Calculated properties

Task: estimate the DFT (r2SCAN) result for Sr2Ag3InSn4 (P-4m2).
Answer: real part of the relative permittivity at 633 nm 3.9 and Im(ε) at 633 nm 19